Formula  Space group  Method  Remark  Result
indium gallium aluminum antimonide (In3GaAl3Sb7)  R3m, no. 160  r2SCAN  -  unit cell volume (hexagonal axes) 1336 Å³; number of atoms in the cell 42
iron cobalt beryllium silicide (Fe3CoBe16Si4)  P-43m, no. 215  r2SCAN  -  unit cell volume (Z = 1) 197.5 Å³
intermetallic Mg3Pt2AuGa3  P-62m, no. 189  PET-MAD-S 1.6 (machine-learned potential)  doubtful: it relaxed to a cell whose proportions differ from the given one's by over 8%  unit cell volume (Z = 1) 156.8 Å³; volume per atom 17.43 Å³
intermetallic HfAuLi2  F-43m, no. 216  r2SCAN  -  unit cell volume 265.3 Å³; number of formula units Z 4; volume per atom 16.58 Å³
intermetallic Ca5Al2  R-3m, no. 166  r2SCAN  -  unit cell volume (hexagonal axes, 21 atoms) 675.4 Å³
Mg2Cd2Hg4TeSe7  I4mm, no. 107  r2SCAN  -  unit cell volume 756.3 Å³; number of formula units Z 2
iridium germanide (IrGe)  Pnma, no. 62  r2SCAN  -  unit cell volume 125.0 Å³; number of atoms in the cell 8
intermetallic MgZrCuZn  F-43m, no. 216  HISS  -  unit cell volume (Z = 4) 269.6 Å³
Ba5Sb2O2  P4/mmm, no. 123  r2SCAN+rVV10  -  unit cell volume (9 atoms) 298.1 Å³; volume per atom 33.12 Å³
PdAl2Sn2  P-3m1  PET-OMat-S (machine-learned potential)  -  unit cell volume (Z = 1) 109.0 Å³
calcium chromium oxide (Ca3Cr2O8)  C2/c, no. 15  HSE06  -  unit cell volume 653.6 Å³; number of atoms in the cell 52; volume per atom 12.57 Å³
platinum tin silicide (PtSnSi)  P4/nmm, no. 129  r2SCAN+rVV10  -  unit cell volume 114.8 Å³; number of formula units Z 2; volume per atom 19.14 Å³
silver beryllium arsenide (AgBeAs)  P6_3/mmc, no. 194  PET-MAD-S 1.6 (machine-learned potential)  -  unit cell volume (6 atoms) 103.0 Å³
zirconium platinum silicide (ZrPtSi)  F-43m, no. 216  PET-OMat-S+D3(BJ) (machine-learned potential)  -  unit cell volume 223.3 Å³; number of atoms in the cell 12; volume per atom 18.61 Å³
hafnium titanium ruthenium nitride (HfTiRuN3)  P3m1, no. 156  RPBE  -  unit cell volume 63.94 Å³; number of atoms in the cell 6
Sr2ZnSeO6  Fm-3m, no. 225  MACE-MPA-0+D3(BJ) (machine-learned potential)  -  unit cell volume (40 atoms) 476.6 Å³; volume per atom 11.91 Å³